{"compound": "CoAs2", "space_group": "P21/c", "experiment": "density = 7.2 g/cm³ (monoclinic, 298 K)", "method": "r2SCAN", "volumetric mass density [g/cm³]": 7.54, "formation energy ΔEcp relative to the most competing phases [meV per atom]": -24, "atomisation energy per atom [eV/atom]": 3.77}
{"compound": "Al13Ti3O21", "space_group": "R-3", "method": "r2SCAN", "volumetric mass density [g/cm³]": 4.16, "atomisation energy per atom [eV/atom]": 6.36, "density of states at the Fermi level [per eV per atom]": 0.065}
{"compound": "cubic IrBaAs", "space_group": "P213, #198", "method": "r2SCAN", "volumetric mass density [g/cm³]": 8.94, "formation energy ΔEcp relative to the most competing phases [meV per atom]": -37, "atomisation energy per atom [eV/atom]": 4.93, "density of states at the Fermi level [per eV per atom]": 0.26}
{"compound": "amorphous Si25As5Se70 (at.%)", "method": "r2SCAN+rVV10", "remark": "a learned potential made the glass", "specific mass [g/cm³]": 3.48}